NiCo3Y2 (R-3m)
functional: r2SCAN+SOC
orbital moment μL of Y for spins parallel to the c axis: -0.003 Bohr magnetons
orbital moment μL of Co for spins parallel to the c axis: 0.068 Bohr magnetons
orbital moment μL of Ni for spins parallel to the c axis: 0.011 Bohr magnetons
Co orbital moment for magnetization along the a axis: 0.063 Bohr magnetons